First-principles data

formula & space group & functional & result \\
\hline
As2Te3 & C2/m & CHGNet 0.3.0+D3(BJ) (machine-learned potential) & cell volume 533.2 Å³; number of formula units Z 4 \\
La$_5$Bi$_4$Sb & Immm, no. 71 & PBEsol & cell volume V (Z = 2) 697.2 Å³; volume per atom 34.86 Å³ \\
ScAlGe & P21/m & r²SCAN+SOC & unit cell volume (Z = 2) 107.2 Å³; volume per atom 17.87 Å³ \\
In5PAs4 & I-4m2 & PBEsol & volume of the conventional unit cell 552.4 Å³; number of atoms in the cell 20 \\
Ga$_4$AlN$_5$ & Cmc2$_1$, no. 36 & r²SCAN+rVV10 & conventional cell volume 444.4 Å³; number of atoms in the cell 40; volume per atom 11.11 Å³ \\
Fr$_2$CsRbPt$_2$H$_4$ & Amm2, no. 38 & HISS & unit cell volume 531.9 Å³; number of formula units Z 2; volume per atom 26.59 Å³ \\
Hf$_2$RhHg$_3$ & P4mm, no. 99 & PET-MAD-S 1.6 (machine-learned potential) & cell volume V 119.5 Å³; number of formula units Z 1; volume per atom 19.92 Å³ \\
Ba$_4$Au$_2$AsP & P2/m, no. 10 & HISS & unit-cell volume (8 atoms) 305.3 Å³ \\